Simulation summary

* tetragonal V₂WCr (P4/mmm): DFT (r2SCAN) wavelength (dip in reflectance) 690 nm, reflectance (dip in reflectance) 57 %
* Ti4V2Mo5 (P-1): DFT (r2SCAN) formation energy -0.1 eV per atom
* amorphous Nb-Zr-La-O (cation ratio Nb:Zr:La = 74:21:5): DFT (r2SCAN) (remark: a learned potential made the glass) static dielectric constant 20.736
* cubic Gd₃MgO (Pm3̄m): DFT (r2SCAN) volume 23 Å³ per atom
* Y2Pd2In (Immm): DFT (r2SCAN) volume 22 Å³ per atom
* orthorhombic Tb₂ZrS₅ (Pnma): DFT (r2SCAN) shear modulus 48.8 GPa, Young's modulus 124 GPa, Poisson ratio 0.27, density 5.77 g/cm³, hydrostatic bulk modulus 90.4 GPa, universal anisotropy index 0.10
* tetragonal Sr₂MgRh₂ (P4/mbm): DFT (r2SCAN) nearest neighbours (Rh–Rh) 2.60 Å, nearest neighbours (Mg–Rh) 2.84 Å, nearest neighbours (Sr–Rh) 3.08 Å
* monoclinic MgZnGe₂O₆ (C2/c): DFT (PBEsol) formation energy -1.9 eV per atom
* α-Zn₂V₂O₇ (C2/c), O 1s core level, reference: IrO2, in space group 136: DFT (r2SCAN) binding energy from the valence band top 528.33 eV, binding energy shift -1.67 eV, initial state part of the shift -2.91 eV, screening part of the shift 1.24 eV
* rhombohedral ordered In₀.₅Al₀.₅Te (R3m), (0001) surface: DFT (r2SCAN) surface energy 0.0 J/m²
* CoGa2 (P4/mmm): DFT (r2SCAN) density 7.52 g/cm³, energy above competing phases -16 meV/atom, cohesive energy 3.67 eV/atom, states at Fermi level 0.52 per eV per atom
* monoclinic V₆WMn₂ (C2/m): DFT (r2SCAN) mean Bader charge (V) 0.37 e, mean Bader charge (W) -0.65 e, mean Bader charge (Mn) -0.78 e
* MgPb2SSe2 (Cmc21): DFT (PBEsol) calculated band gap 0.9 eV
* rhombohedral Cu₂Fe₃PdO₈ (R3̄m): r²SCAN+U site moments (Cu) -0.31 μB, site moments (Fe) 3.98 μB, site moments (Pd) 0.04 μB
* MgCuAs (P4/nmm), Al on Mg's site, in the growth that favours it most: r²SCAN with HSE06 band edges (remark: further charges may be stable) formation energy with Fermi level in mid gap 1.39 eV
* TaNi5 (Cmmm): r²SCAN+rVV10 shear modulus 102 GPa, Young's modulus 268 GPa
* monoclinic C₁₁H₁₆O₂S₅ (P2₁): hybrid DFT (HSE06) calculated band gap 3.2 eV
* orthorhombic K₂NaPuO₅ (Immm): DFT (r2SCAN) sizes of spin moments (with spin-orbit coupling, Pu) 1.01 μB
* CaLa2YTe4 (P2/m): r²SCAN+rVV10 states at Fermi level with spin-orbit coupling 0.53 per eV per atom
* Ti8Al4CN3 (P-3m1): DFT (PBEsol) calculated band gap 0.0 eV
* RbKS (Pnma), Ba on K's site, in the growth that favours it most: r²SCAN+rVV10 with HSE06 band edges formation energy with Fermi level in mid gap -0.28 eV
* Pm3̄m ScAl₃ (111)/Cmc2₁ Ge₂ON₂ (100) stack: r²SCAN+rVV10 with HSE06 band edges (remark: this method failed a lab check: a barrier's change between two metals on one substrate) electron barrier 1.21 eV, hole barrier 3.25 eV
* GdI2Br (C2/m): r²SCAN+rVV10 layer electron affinity 4.18 eV, layer thickness between outermost nuclei 3.58 Å, layer spacing in the crystal 6.91 Å, shortest contact between layers 4.17 Å
* trigonal AgCoMnCl₆ (P3̄1c): r²SCAN+U plasma frequency 0.93 eV, rms Fermi velocity 1.60 ×10⁵ m/s, resistivity times mean free path 96.7 ×10⁻¹⁶ Ω m², lowest plasma frequency 0.87 eV, highest plasma frequency 1.04 eV, resistivity times mean free path along best axis 78.2 ×10⁻¹⁶ Ω m²